[r²SCAN+U] V3Y2O9 (P21): volume magnetization μ_0M = 0.22 T